DFT results

crystal & space group & theory & volume [Å³ per atom] \\
\hline
K$_2$Be$_5$H$_{12}$ & Cm, #8 & r²SCAN & 11 \\